{"compound": "trigonal U2AsN2(11-20) surface", "space_group": "P-3m1", "system": "7.6 Å thick layer", "method": "optB86b-vdW+SOC", "remark": "doubtful: it includes the strain energy of another functional's geometry", "surface energy [J/m2]": 1.7}
{"compound": "cubic Ho7S8(100) surface", "space_group": "Fm-3m", "method": "DFT-r2SCAN", "surface energy [J/m2]": 0.7}
{"compound": "orthorhombic AgInGaAsS2(001) surface", "space_group": "Imm2", "method": "DFT-r2SCAN", "surface energy [J/m2]": 0.3}
{"compound": "L12 YbIn3(111) surface", "system": "5.3 Å thick layer", "method": "HISS", "remark": "doubtful: it includes the strain energy of another functional's geometry", "surface energy [J/m2]": 0.6}
{"compound": "triclinic Sc2Te5O13(001) surface", "space_group": "P-1", "system": "terminated by Te (out of TeO) over O (out of TeO) and O", "method": "r2SCAN+rVV10", "surface energy [J/m2]": 0.4}
{"compound": "tetragonal Ir3Pt(110) surface", "space_group": "P4/mmm", "system": "9.6 Å thick layer", "method": "SG4", "remark": "doubtful: it includes the strain energy of another functional's geometry", "surface energy [J/m2]": 3.1}
{"compound": "CaF2-type NiSi2(110) surface", "system": "without spin polarization", "method": "DFT-r2SCAN", "surface energy [J/m2]": 1.2}
{"compound": "cubic Na3SbO3(100) surface", "space_group": "I-43m", "system": "terminated by Na over 2 Na", "method": "DFT-r2SCAN", "surface energy [J/m2]": 0.3}
{"compound": "rhombohedral Li2Ca2Cu3Zn12(21-31) surface", "space_group": "R-3m", "method": "DFT-r2SCAN", "surface energy [J/m2]": 1.1}
{"compound": "rhombohedral Sr2CaAg2Al7(0001) surface", "space_group": "R-3m", "system": "terminated by half a plane of Al over Sr", "method": "DFT-r2SCAN", "surface energy [J/m2]": 0.8}
{"compound": "orthorhombic GdRhSi(001) surface", "space_group": "Pnma", "system": "terminated by half a plane of Si over half a plane of Rh, half a plane of Rh, half a plane of Si and Gd", "method": "DFT-r2SCAN", "surface energy [J/m2]": 1.6}
{"compound": "monoclinic MnNbO4(001) surface", "space_group": "C2/m", "system": "terminated by O over O and MnO", "method": "r2SCAN+U", "surface energy [J/m2]": 0.5}
{"compound": "orthorhombic LiFeSiO4(110) surface", "space_group": "C2221", "method": "DFT-r2SCAN", "surface energy [J/m2]": 0.9}
{"compound": "La3PtI3", "space_group": "I4132", "system": "(110) surface", "method": "r2SCAN+rVV10", "surface energy [J/m2]": 0.5}
{"compound": "monoclinic Ti10O19(001) surface", "space_group": "C2/m", "method": "DFT-PBEsol", "surface energy [J/m2]": 0.6}
{"compound": "Ni2GaS3", "space_group": "Cc", "system": "(13-1) surface", "method": "DFT-r2SCAN", "surface energy [J/m2]": 0.6}
{"compound": "monoclinic Sr2Pd2In(11-1) surface", "space_group": "C2/c", "system": "terminated by In over Sr", "method": "DFT-r2SCAN", "surface energy [J/m2]": 0.8}
{"compound": "Na3Sr3GaP4", "space_group": "P63mc", "system": "(10-10) surface", "method": "r2SCAN+rVV10", "surface energy [J/m2]": 0.6}
{"compound": "UNi2P2", "space_group": "I4/mmm", "system": "(100) surface, 7.4 Å film", "method": "DFT (LDA)", "surface energy [J/m2]": 2.3}
{"compound": "L12 MgAg3(110) surface", "space_group": "Pm-3m", "system": "terminated by half a plane of Ag over MgAg", "method": "DFT-r2SCAN", "surface energy [J/m2]": 1.1}
{"compound": "tetragonal La4Zn3Bi8(101) surface", "space_group": "I-42m", "method": "DFT-r2SCAN", "surface energy [J/m2]": 0.6}
{"compound": "tetragonal ordered Ge0.75Si0.25(112) surface", "space_group": "I-42d", "method": "DFT-r2SCAN", "remark": "may be polar", "surface energy [J/m2]": 1.3}
{"compound": "tetragonal HoRh2P2(100) surface", "space_group": "P4/nmm", "method": "DFT-r2SCAN", "surface energy [J/m2]": 1.1}
{"compound": "orthorhombic YMgAlB6(010) surface", "space_group": "Pmma", "method": "DFT-r2SCAN", "surface energy [J/m2]": 2.0}